Formula & Symmetry & Theory & Result \\
\hline
MnGa2Te3S & P1 & r2SCAN+rVV10 & energy above hull 51 meV/atom; cohesive energy 3.41 eV/atom; density 5.05 g/cm³; formation energy with spin-orbit coupling -0.531 eV/atom \\
CdIrNaH$_6$ & No. 216 & r2SCAN meta-GGA & gap slope with pressure -26.6 meV/GPa; computed gap slope with log volume 1.61 eV; computed least direct gap slope with log volume -0.78 eV; hydrostatic bulk modulus 60.6 GPa \\
face-centered cubic cobalt metal & - & r2SCAN meta-GGA & mean on site force constant (Co) 162 N/m \\
Cs3Ag7 & Cmmm & linear response in r2SCAN & electron-phonon coupling λ in r2SCAN, with any correction for spin-orbit coupling 0.33 \\